{"formula": "rhombohedral RhGeTe3", "sg": "R-3", "xc": "r2SCAN+rVV10", "phonon cut-off frequency ν_max [cm⁻¹]": 286, "average phonon frequency [cm⁻¹]": 143, "θD (from mean phonon frequency) [K]": 274, "largest phonon band gap [cm⁻¹]": 44, "energy of zero-point lattice vibrations [meV atom⁻¹]": 26.6, "cV(298 K) [J/(g K)]": 0.213}
{"formula": "rhombohedral Ba7Ti2Nb4O21", "sg": "R-3m", "xc": "r²SCAN", "phonon cut-off frequency ν_max [cm⁻¹]": 857, "highest LO phonon frequency at Γ [cm⁻¹]": 857, "average phonon frequency [cm⁻¹]": 315, "θD (from mean phonon frequency) [K]": 603, "largest phonon band gap [cm⁻¹]": 46, "energy of zero-point lattice vibrations [meV atom⁻¹]": 58.5}
{"formula": "rhombohedral NaSr3NbO6", "sg": "R-3c", "xc": "r²SCAN", "phonon cut-off frequency ν_max [cm⁻¹]": 708, "average phonon frequency [cm⁻¹]": 285, "θD (from mean phonon frequency) [K]": 547, "largest phonon band gap [cm⁻¹]": 47, "energy of zero-point lattice vibrations [meV atom⁻¹]": 53.0, "cV(298 K) [J/(g K)]": 0.482}
{"formula": "orthorhombic Y3Rh3Ga8", "sg": "Immm", "xc": "r²SCAN", "phonon cut-off frequency ν_max [cm⁻¹]": 258, "average phonon frequency [cm⁻¹]": 149, "θD (from mean phonon frequency) [K]": 286, "largest phonon band gap [cm⁻¹]": 0, "energy of zero-point lattice vibrations [meV atom⁻¹]": 27.7, "cV(298 K) [J/(g K)]": 0.294}